DFT (r2SCAN) gives PtIr₂W₂B₅ [Imm2] an energy above the convex hull of 17 meV atom⁻¹, an atomisation energy per atom of 7.03 eV atom⁻¹, a DOS at E_F of 0.33 per eV per atom, a bare Sommerfeld coefficient of 7.9 mJ/(mol K²), a crystallographic density D_x of 15.44 g/cm³ and a heat of formation with spin-orbit effects included of -0.330 eV atom⁻¹.
PBEsol+DMFT gives the Nb₂Ti₂CN₃ (110) surface [P4mm] (6.5 Å film) a Sommerfeld constant of 7.104 mJ/(mol K²).
DFT (PBEsol) gives full-Heusler TaFe2Al [Fm-3m] a lowest optical-branch frequency at the BZ center (negative for an imaginary mode) of 216.0 cm⁻¹, a coefficient of linear expansion at room temperature averaged over the three principal axes of 6.286 ppm/K, a Gruneisen gamma at room temperature of 1.551, an isobaric heat capacity C_p at room temperature of 88.52 J/(mol K) and an entropy at 298.15 K of 93.44 J/(mol K).
DFT (r2SCAN) predicts that In₃MgY₅ [P6₃/mcm] has an energy above the convex hull of 9 meV atom⁻¹, an atomisation energy per atom of 3.78 eV atom⁻¹, a DOS at E_F of 0.56 per eV per atom, a bare Sommerfeld coefficient of 11.88 mJ/(mol K²) and a crystallographic density D_x of 5.44 g/cm³.
PBEsol+DMFT predicts that the FeY₂C₂ (001) surface [C2/m] (5.6 Å film) has a Sommerfeld constant of 19.820 mJ/(mol K²).
DFT (r2SCAN) predicts that zincblende MgSe [F-43m] (at 0.5 GPa) has a coefficient of linear expansion at room temperature averaged over the three principal axes of 4.933 ppm/K, a Gruneisen gamma at room temperature of 0.531, an isobaric heat capacity C_p at room temperature of 45.82 J/(mol K) and an entropy at 298.15 K of 63.82 J/(mol K). Experimentally, MgSe (phase not stated) at ambient pressure has a standard entropy of 62.8 J/(mol K) (298 K). Experimentally, MgSe (rock salt, Fm-3m) at ambient pressure has a heat capacity of 47.98 J/(mol K) (298 K).
DFT (r2SCAN) predicts that ZnGa2Sn [Cmcm] has an energy above the convex hull of 155 meV atom⁻¹, an atomisation energy per atom of 2.45 eV atom⁻¹, a DOS at E_F of 0.31 per eV per atom, a bare Sommerfeld coefficient of 2.92 mJ/(mol K²), a crystallographic density D_x of 6.76 g/cm³ and a heat of formation with spin-orbit effects included of 0.157 eV atom⁻¹.
PBEsol+DMFT gives Pt₃TiSe₆Te₂ [P3m1] a Sommerfeld constant of 11.29 mJ/(mol K²).
DFT (r2SCAN) gives MoSi2-type PdZr₂ [I4/mmm] an entropy of lattice vibrations at 50 K of 15.6 J/(mol K), an entropy of lattice vibrations at 100 K of 45.3 J/(mol K), an entropy of lattice vibrations at 200 K of 88.8 J/(mol K), an entropy of lattice vibrations at 298 K of 117.0 J/(mol K), an entropy of lattice vibrations at 600 K of 168.3 J/(mol K) and an entropy of lattice vibrations at 1000 K of 206.1 J/(mol K).
PBEsol+DMFT predicts that Ti6O [P-31m] has a Sommerfeld constant of 13.006 mJ/(mol K²).
DFT (r2SCAN) predicts that ordered Hf₀.₈Ti₀.₂Rh [P4/mmm] has an energy above the convex hull of 80 meV atom⁻¹, an atomisation energy per atom of 6.58 eV atom⁻¹, a DOS at E_F of 0.88 per eV per atom, a bare Sommerfeld coefficient of 4.16 mJ/(mol K²), a crystallographic density D_x of 12.67 g/cm³ and a heat of formation with spin-orbit effects included of -0.854 eV atom⁻¹.
DFT (r2SCAN) predicts that LaMg4Ni2 [P42/mnm] has an energy above the convex hull of 46 meV atom⁻¹, an atomisation energy per atom of 2.99 eV atom⁻¹, a DOS at E_F of 0.50 per eV per atom, a bare Sommerfeld coefficient of 8.19 mJ/(mol K²) and a crystallographic density D_x of 4.19 g/cm³.
PBEsol+DMFT predicts that the Ru₂WTa₃ (101) surface [P4/mmm] (6.0 Å film) has a Sommerfeld constant of 19.644 mJ/(mol K²).
a learned potential, harmonic, at constant volume, on a structure that the potential relaxed and DFT didn't gives Sn₂NaI₅ [Cmcm] a harmonic heat capacity at 298 K by a learned potential of 196.8 J/(mol K).
PBEsol+DMFT predicts that CuMoHf [P4/nmm] has a Sommerfeld constant of 3.372 mJ/(mol K²).
DFT (r2SCAN) predicts that GaPdIrHf [I-4m2] has an energy above the convex hull of 55 meV atom⁻¹, an atomisation energy per atom of 5.92 eV atom⁻¹, a DOS at E_F of 0.16 per eV per atom, a bare Sommerfeld coefficient of 1.48 mJ/(mol K²), a crystallographic density D_x of 14.42 g/cm³ and a heat of formation with spin-orbit effects included of -0.811 eV atom⁻¹.